Computed values

Formula; Symmetry; Case; Method; Remark; Result
LaAl₀.₇₅Sc₀.₂₅O₃/LaAl₀.₅Sc₀.₅O₃ heterostructure on a (001) LaAl₀.₅Sc₀.₅O₃ substrate; -; -; a dielectric-dependent hybrid + SOC; -; "valence band offset Ev(first layer) − Ev(second layer) 0.057 eV; calculated energy gap of the first layer 6.084 eV; calculated energy gap of the second layer 6.399 eV"
Hf₄Pd₃Pt; No. 6; -; DFT (r2SCAN); -; density of states at the Fermi level with spin-orbit coupling 0.65 per eV per atom
ZrZn22; Fd-3m; -; DFT (r2SCAN); -; "imaginary dielectric function ε2 (interband only) at 3 eV 21; imaginary dielectric function ε2 (interband only) at 5 eV 3.5"
HfCo₂Zn; No. 225; -; DFT (r2SCAN); -; "ωp 3.36 eV; r.m.s. Fermi speed 3.68 ×10⁵ m/s; λ × ρ0 17.9 ×10⁻¹⁶ Ω m²"
(001)-oriented NaLiTe surface; No. 62; 8.3 Å thick film; MACE-MPA-0 (machine-learned potential); -; surface energy per unit area 0.35 J/m²
Pb₂SnS₂Se; No. 156; -; DFT (PBEsol); -; lowest zone-center optical phonon frequency (negative if imaginary) 47.23 cm^-1
diamond-cubic Ge; Fd-3m; Te on Ge's site; hybrid DFT (HSE06); -; total magnetic moment in charge state +2 0 μ_B
Mg₂Ir₂In; No. 71; -; DFT (r2SCAN); -; "colour parameter L* 77; a* 0.00; CIELAB yellow-blue coordinate b* 6; CIELAB chroma C* 6"
amorphous Si34Ga20Te30Se16; -; -; r2SCAN+rVV10; a learned potential made the glass; ρ 4.34 g/cm^3
Sr₂ZnO₂Br₂; No. 12; -; DFT (r2SCAN); -; electron effective mass m* 0.38 m_e
Hg₃TeS₂F₆; No. 164; -; r2SCAN+rVV10; -; "in-plane (ab) electron effective mass 1.6 m_e; electron effective mass along c 1.8 m_e"
Rb4PtO4; I4/m; -; DFT (r2SCAN); -; formation energy per atom -1.21 eV atom⁻¹
Ti₃MoGa₄; No. 31; -; DFT (r2SCAN); -; "ωp 2.32 eV; r.m.s. Fermi speed 2.40 ×10⁵ m/s; λ × ρ0 23.2 ×10⁻¹⁶ Ω m²; ωp,min 2.18 eV; highest plasma frequency ωp in any direction 2.52 eV; resistivity–mean free path product along the best axis 20.6 ×10⁻¹⁶ Ω m²"
WO₃; No. 14; interstitial Ru atom; hybrid DFT (HSE06); further charges may be stable; "zero-phonon line for hole capture in charge state +3 1.88 eV; lattice relaxation energy for hole capture by the +3 charge state 1.02 eV; average phonon energy for hole capture in charge state +3 68 meV; lower bound on the electron–phonon coupling strength (Huang–Rhys S) for hole capture at defect charge +3 15.1; classical NMP hole-capture barrier (initial charge state +3) 0.18 eV; emission maximum assuming radiative hole capture by a center of charge +3 0.86 eV"
Ba₂FeNbO₆; No. 164; -; r2SCAN+U; -; "density-of-states mass of conduction electrons 1.4 m_e; Nc at 300 K 4.3e+19 per cm³; energy separation to the next conduction band of the same spin 0.04 eV; ΔE from CBM to opposite-spin CBM 0.26 eV; hole effective mass mp* 3.9 m_e; hole density-of-states effective mass 3.9 m_e"
MoSnS₂Se₂; No. 6; -; rVV10; -; lowest zone-center optical phonon frequency (negative if imaginary) 63.73 cm^-1
Ba4Nb2O9; P63/m; Ba vacancy, site 4f at 1/3 2/3 0.14, in the growth that favours it most; r2SCAN with HSE06 band edges; further charges may be stable; "defect formation energy at the valence band maximum (q = +2) 0.93 eV; defect formation energy at the valence band maximum (q = +1) 1.94 eV; defect formation energy at the valence band maximum (q = 0) 2.83 eV; defect formation energy at the valence band maximum (q = -1) 4.50 eV; defect formation energy at the valence band maximum (q = -2) 5.83 eV"
NaCuZrS₃; No. 63; Mg at the Cu position; r2SCAN with HSE06 band edges; further charges may be stable; "E(+1/0) - E_VBM 1.31 eV; E_CBM - E(+1/0) 0.09 eV"
CaSnS₂; No. 14; -; DFT (r2SCAN); -; "calculated Eg (direct) 1.25 eV; calculated E_gap with SO coupling 1.07 eV"
C₃₂H₃₄N₂O₂S₂; No. 2; -; r2SCAN+D3(BJ); doubtful; electron effective mass m* 3.04 m_e
Hf₃Se₄Te₂; No. 12; -; optB88-vdW; -; formation energy per atom -1.24 eV atom⁻¹
TmCoSi₂; No. 63; -; DFT (r2SCAN); -; "bulk resistivity times mean free path, ρ0λ 12.5 10⁻¹⁶ Ω m²; resistivity–mean free path product along the most favorable axis 8.3 10⁻¹⁶ Ω m²; highest ρλ among the transport axes 34.3 10⁻¹⁶ Ω m²; degree of current spin polarization (negative when minority-spin dominated) 0.00 %"
(210)-oriented LaIrSi-type BaPtAs surface; -; -; DFT (r2SCAN); on (210), C next to Pt, O to Ba; "dissociation barrier of adsorbed CO₂ (r2SCAN) 1.36 eV; DFT-r2SCAN energy of side-by-side CO₂ dissociation products -0.54 eV; CO₂ dissociation TS energy (r2SCAN) -0.07 eV"
Zr3Rh2NiGa3; P-62m; -; DFT (PBEsol); -; formation energy per atom -0.81 eV atom⁻¹
Mg₂Sn₂AsP₃; No. 5; -; r2SCAN+rVV10; -; stiffness coefficient c46 1.4 GPa
CoPtZnAl; F-43m; -; DFT (r2SCAN); -; "colour parameter L* 85; a* -1; CIELAB yellow-blue coordinate b* 11; CIELAB chroma C* 11"
Pd₂PtCu₂Au₂; No. 12; -; DFT (r2SCAN); -; resistivity–mean free path product along the worst axis 17.4 ×10⁻¹⁶ Ω m²
HfTeH₂; No. 107; -; LDA+SOC; doubtful: the gap is so narrow that the bands may be inverted; electron effective mass m* 0.39 m_e
Nb₂PtTe₆; No. 12; -; hybrid DFT (HSE06); -; calculated E_gap 0.00 eV
DyTiGe; No. 129; dilute B at the Ge position; DFT (r2SCAN); -; "solution enthalpy at the solid solubility limit 1.49 eV; volume change ΔV -7.8 Å³ per solute atom"
orthorhombic BaCu₂S₂; -; -; DFT (r2SCAN); -; formation energy per atom -1.12 eV atom⁻¹
BiMnRuO₆; No. 102; -; r2SCAN+U; -; atomic volume 11.9 A^3/atom